Computed values

1. Mo₂RuCo₅ (space group Amm2): r²SCAN refractive index at 193 nm 0.936, 193 nm extinction coefficient 2.483